Ba4PtP2 (P4/mmm)
functional: GGA-PBEsol
magnetic moment per formula unit: 0.00 μB